DFT results

At the r²SCAN level, AlRe2O6 (aluminum rhenium oxide) [No. 136] shows a unit-cell volume (18 atoms) of 180.5 Å³. At the r²SCAN level, Ba4PoTe3 [No. 221] shows a unit-cell volume of 357.7 Å³ and a number of formula units Z of 1. At the rev-vdW-DF2 level, VReS2Te2 [No. 187] shows a unit-cell volume (Z = 1) of 127.9 Å³ and a volume per atom of 21.32 Å³. According to Tersoff (force field), Si11Ge [No. 5] has a unit-cell volume (Z = 2) of 461.0 Å³.